Calculated properties

r²SCAN gives Ca3Y2GeS4 (space group C2/m) a magnetization M of 0.0 μB/atom.
r²SCAN+U gives CaCo2Si4O12 (space group C2) a magnetization M of 0.0 μB/atom.
r²SCAN+rVV10 predicts that CuHgBe2GaTe5 (space group P21) has a magnetization M of 0.0 μB/atom.
r²SCAN gives Sr4Cd3Tl (space group I4/mmm) a magnetization M of 0.0 μB/atom.